r2SCAN+U+rVV10 predicts that orthorhombic Cl₆CrNi₂ (Pnnm) has a largest altermagnetic splitting of 0.17 eV, a mean altermagnetic splitting of 0.064 eV and a lead of the best altermagnetic order over the best other of 11.6 meV per magnetic atom.